Within Hartree-Fock+SOC, monoclinic Mg2HfO4 in C2/m is found to have a unit cell volume of 180.2 Å³, a number of atoms in the cell of 14 and a volume per atom of 12.87 Å³.
monoclinic GaSi3C3N in Pm was studied in LDA, where its unit cell volume (8 atoms) equals 82.28 Å³.
trigonal InBiS2 in P3m1 was studied in PET-OMAD-S (machine-learned potential), where its unit cell volume (4 atoms) equals 148.6 Å³ and its volume per atom equals 37.15 Å³.
monoclinic Mg3YLu3Co2 in Pm was studied in r2SCAN, where its unit cell volume equals 204.4 Å³ and its number of atoms in the cell equals 9.
Within r2SCAN+D4, Se2Br2 in Aea2 is found to have a unit cell volume of 495.8 Å³ and a number of atoms in the cell of 16.
hexagonal Fe3GaGe2 in P6/mmm was studied in r2SCAN, where its unit cell volume equals 87.06 Å³ and its number of atoms in the cell equals 6.
trigonal RbAg3Cd(CN)6 in P312 was studied in r2SCAN, where its unit cell volume equals 357.7 Å³ and its number of formula units Z equals 1.
Within r2SCAN, Li2MgSnSe2S2 in Pc is found to have a unit cell volume (Z = 2) of 383.7 Å³.
Within SOGGA, orthorhombic Pd4AuCuSn2 in Amm2 is found to have a unit cell volume of 250.1 Å³ and a number of atoms in the cell of 16.
tetragonal TiSb2 (titanium diantimonide) in I4/mcm was studied in rev-vdW-DF2, where its unit cell volume equals 259.1 Å³ and its number of formula units Z equals 4.
Within PET-MAD-S 1.6 (machine-learned potential), Ti3Zn6Si2Ge in C2/m is found to have a unit cell volume of 343.1 Å³ and a number of atoms in the cell of 24.
Cu3AgTiTe4 in I222 was studied in r2SCAN, where its unit cell volume (18 atoms) equals 449.2 Å³.
tetragonal Ni8Al3C in P422 was studied in r2SCAN, where its unit cell volume (Z = 1) equals 133.3 Å³.
Within GFN1-xTB (tight binding), trigonal SnSi5 in P3m1 is found to have a unit cell volume of 140.3 Å³, a number of formula units Z of 1 and a volume per atom of 23.38 Å³.
Within r2SCAN+rVV10, trigonal Sn3PtS6Se2 in P3m1 is found to have a unit cell volume of 275.1 Å³ and a number of formula units Z of 1.
Within r2SCAN+U, monoclinic Fr2NiFeO4 in P21/m is found to have a unit cell volume of 609.0 Å³, a number of formula units Z of 4 and a volume per atom of 19.03 Å³.
Within r2SCAN+U, monoclinic RuVO5 in C2/c is found to have a unit cell volume of 371.0 Å³ and a number of formula units Z of 4.
Pt2SSe2Te in P3m1 was studied in optB86b-vdW, where its unit cell volume (6 atoms) equals 132.8 Å³ and its volume per atom equals 22.14 Å³.
orthorhombic Ag2SiSe3 in Imm2 was studied in SevenNet-l3i5 (machine-learned potential), where its unit cell volume equals 305.8 Å³ and its number of atoms in the cell equals 12.
orthorhombic CaAg2SiSe4 in I222 was studied in r2SCANh, where its unit cell volume (16 atoms) equals 391.8 Å³ and its volume per atom equals 24.49 Å³.
Within r2SCAN, triclinic K7Gd4Cu4Mo8O40 in P1 is found to have a unit cell volume of 970.2 Å³, a number of atoms in the cell of 63 and a volume per atom of 15.40 Å³.
Within LDA, tetragonal Co3Ir3Ni2Si4 in I-42m is found to have a unit cell volume (24 atoms) of 308.1 Å³.
Within r2SCAN, Sc6GeS4 in Cmcm is found to have a unit cell volume (Z = 4) of 825.4 Å³ and a volume per atom of 18.76 Å³.
rhombohedral CdZn4S2Se3 in R3m was studied in Stillinger-Weber (force field), where its unit cell volume (hexagonal axes) equals 678.7 Å³ and its number of atoms in the cell equals 30.